## Pd (111) deposited on Mg<sub>2</sub>SiO<sub>4</sub> (100)
r2SCAN+rVV10 results
remark: this method failed a lab check: a work of adhesion's change between two substrates
work of separation: 1.10 J/m²
work of adhesion (at most twice the metal's surface energy): 1.10 J/m²
contact angle: 115 degrees